Simulation summary

Mg2RuIn [No. 71] by DFT-r2SCAN => interband contribution to ε2 at 0.5 eV 32, interband contribution to ε2 at 0.75 eV 36, interband contribution to ε2 at 1 eV 27, interband contribution to ε2 at 1.25 eV 19, interband contribution to ε2 at 1.5 eV 14, interband contribution to ε2 at 2 eV 11
Ga2S3 [No. 44], hydrogen interstitial (H_{i}), in the growth that favours it most by r2SCAN with HSE06 band edges => defect formation enthalpy with the Fermi energy at midgap 1.05 eV